r2SCAN, for one domain at 0 K predicts that calcium magnesium manganese oxide (CaMgMn2O4) (Pc, monoclinic) has an unsigned longitudinal piezoelectric modulus d in the c direction of 31.9 pC/N.